First-principles data

| Compound | Space group | Functional | Result |
|---|---|---|---|
| hexagonal close-packed Ti | - | MACE-MPA-0 (machine-learned potential) | unit-cell volume (2 atoms) 34.56 Å³ |
| rhombohedral titanium niobium sulfide Ti₁₅NbS₃₂ | R-3m, no. 166 | r²SCANh | unit-cell volume (hexagonal axes, Z = 3) 2831 Å³; volume per atom 19.66 Å³ |